Calculated properties

| formula | symmetry | method | result |
|---|---|---|---|
| monoclinic AgP₂ | P2₁/c | PET-MAD-S 1.6 (machine-learned potential) | conventional cell volume 227.8 Å³; number of formula units Z 4 |
| orthorhombic CoB | Pnma | DFT (r2SCAN) | conventional cell volume 60.40 Å³; number of atoms in the cell 8 |
| rhombohedral Sn₂SeS | R3m | r²SCAN+rVV10 | volume of the conventional unit cell (hexagonal axes) 334.6 Å³; number of atoms in the cell 12 |
| rhombohedral AlV₃Nb₂ | R3̄m | hybrid DFT (HSE06) | unit cell volume (hexagonal axes) 269.8 Å³; number of atoms in the cell 18; volume per atom 14.99 Å³ |